CuCoMnF6 [P42nm, no. 102] / r2SCAN+U / formation energy -2.4 eV per atom
Zr2TcAg [Fm-3m, no. 225] / isotropic Eliashberg theory in PBEsol / superconducting temperature by isotropic Eliashberg theory 1.0 K